Computed values

Task: estimate the DFT (r2SCAN) result for the barium copper arsenide Ba3Cu4As4 [Immm, No. 71].
Answer: net moment per formula unit 0.00 μB

Task: estimate the DFT (r2SCAN) result for CuKLiO4P [P3_2, No. 145].
Answer: net moment per formula unit 0.00 μB

Task: estimate the DFT (r2SCAN) result for CoFe2Mn2NiPd2 [Fmmm, No. 69] (remark: another spin order may be lower).
Answer: net moment per formula unit 16.62 μB

Q: What does DFT (r2SCAN) give for HfTa2Sn3 [P6/mmm]?
A: The net moment per formula unit is 0.00 μB.

Q: What does hybrid DFT (HSE06) give for α-AgGaO2 [R-3m]?
A: The net moment per formula unit is 0.00 μB.

Q: What does DFT (r2SCAN) give for the strontium indium oxide SrIn2O4 [Pnma, No. 62]?
A: The net moment per formula unit is 0.00 μB.

Q: What does DFT (r2SCAN) give for Zr3Ti3BBi2 [P-62m]?
A: The net moment per formula unit is 0.00 μB.

Task: estimate the DFT (r2SCAN) result for the calcium iridium germanide Ca2Ir2Ge [Immm, No. 71].
Answer: net moment per formula unit 0.00 μB

Q: What does r2SCAN+U give for NaV2O5 [Pmmn]?
A: The net moment per formula unit is 0.00 μB.

Q: What does DFT (r2SCAN) give for NaCl-type DySb (remark: 4f moments left out)?
A: The net moment per formula unit is 0.00 μB.

Q: What does DFT (r2SCAN) give for the titanium nitride TiN [P-6m2, No. 187] (remark: another spin order may be lower)?
A: The net moment per formula unit is 0.76 μB.

Q: What does DFT (r2SCAN) give for Ba2CuF7 [C2/c]?
A: The net moment per formula unit is 0.00 μB.

Task: estimate the hybrid DFT (HSE06) result for the vanadium telluride VTe2 [P-3m1, No. 164] (remark: other calculations of this phase find no net moment).
Answer: net moment per formula unit 1.54 μB

Task: estimate the DFT-PBE result for spinel Cr4CuFeS8 (remark: not the ground state).
Answer: net moment per formula unit 14.97 μB

Q: What does DFT (r2SCAN) give for the potassium scandium iridium oxide KScIr2O6 [C2/m, No. 12]?
A: The net moment per formula unit is 0.00 μB.

Q: What does r2SCANh give for EuGeLi2S4 [I-42m, No. 121] (remark: in its own antiferromagnetic order)?
A: The net moment per formula unit is 0.00 μB.

Task: estimate the r2SCAN+D4 result for 3R-S2W [R3m, No. 160].
Answer: net moment per formula unit 0.00 μB

Q: What does DFT (r2SCAN) give for intermetallic TiFeRh2 [Fm-3m, No. 225]?
A: The net moment per formula unit is 4.31 μB.

Task: estimate the DFT-PBEsol result for CsCl-type MnPt (remark: not the ground state).
Answer: net moment per formula unit 4.40 μB

Q: What does r2SCAN+rVV10 give for the cesium sodium lead oxide Cs3NaPb8O18 [P6_3/mmc, No. 194]?
A: The net moment per formula unit is 0.00 μB.

Task: estimate the LAK result for intermetallic EuIn2Al2 [Imm2, No. 44] (remark: another spin order may be lower).
Answer: net moment per formula unit 7.03 μB

Q: What does DFT (r2SCAN) give for intermetallic Fe3Pt4Ga [P4/mmm, No. 123]?
A: The net moment per formula unit is 10.86 μB.

Q: What does DFT (r2SCAN) give for Cs2RbNi2F9 [P63/mmc] (remark: another spin order may be lower)?
A: The net moment per formula unit is 2.00 μB.

Q: What does DFT-PBEsol give for α-Al2O3 [R-3c, No. 167]?
A: The net moment per formula unit is 0.00 μB.